## Co7Cu in Fm-3m
DFT-LDA results
remark: another spin order may be lower
magnetic moment: 10.73 μB per formula unit

## Mg5Ag9 in Pmma
r²SCAN results
total spin moment: 0.00 μB/formula unit

## lithium nickel nitride (Li5NiN2) in P6/mmm, No. 191
r²SCAN results
total magnetic moment per formula unit: 1.00 μB

## iridium palladium boride (IrPdB) in Fdd2, No. 43
r²SCAN results
net magnetic moment: 0.00 μB/formula unit

## BeGeN2 in I-42d, No. 122
r²SCAN+U results
magnetic moment: 0.00 μB per formula unit

## calcium magnesium oxide (Ca3MgO) in Pm-3m, No. 221
r²SCAN+rVV10 results
total magnetic moment per formula unit: 0.00 μB

## Eu2CoGa7 intermetallic in Amm2, No. 38
GGA-PBE results
net moment: 0.12 μB/formula unit

## InTe2 in C2/m
r²SCAN+rVV10 results
total magnetic moment: 0.00 μB/formula unit

## VCo5 in Cmmm
DFT-LDA results
net magnetic moment per formula unit: 2.80 μB

## OsBeGe in P3112
r²SCAN results
magnetic moment per formula unit: 0.00 μB

## Gd2OsAg intermetallic in P4/mmm, No. 123
r²SCAN results
total magnetic moment: 14.4 μB/formula unit

## copper arsenide (CuAs2) in P21/c, No. 14
HSE results
net moment per formula unit: 0.00 μB

## stannite ZnAg2SiS4
r²SCAN results
net moment: 0.00 μB per formula unit

## titanium tungsten boride (TiWB4) in Immm, No. 71
GGA-PBE results
total magnetic moment per formula unit: 0.00 μB

## YCoTi2N4 in P21/m
r²SCAN results
total spin moment: 0.00 μB/formula unit

## KLi2Bi intermetallic in Fm-3m, No. 225
GGA-PBE results
total spin moment: 0.00 μB/formula unit

## neodymium nickel boride (Nd3Ni13B2) in P6/mmm, No. 191
revPBE+D3 results
remark: in its own antiferromagnetic order; 4f moments left out
net magnetic moment: 0.00 μB/formula unit

## zirconium aluminum silicide (ZrAl2Si) in I4/mmm, No. 139
GGA-PBE results
total spin moment: 0.00 μB per formula unit

## cadmium cobalt sulfide (CdCo3S4) in P-43m, No. 215
r²SCAN results
net moment per formula unit: 0.00 μB

## strontium hafnium titanium oxide (Sr2HfTiO6) in P21/c, No. 14
r²SCAN results
magnetic moment: 0.00 μB per formula unit

## Mg2Rh2Hg intermetallic in Cmcm, No. 63
r²SCAN results
magnetic moment per formula unit: 0.00 μB

## manganese vanadium selenide (MnV3Se8) in P-3m1, No. 164
HSE results
remark: another spin order may be lower
net moment: 6.60 μB/formula unit

## titanium vanadium oxide (Ti3V2O9) in C2/c, No. 15
r²SCAN+U results
net magnetic moment: 0.00 μB/formula unit

## LuP2O2N3 in P21/c
r²SCAN results
total magnetic moment per formula unit: 0.00 μB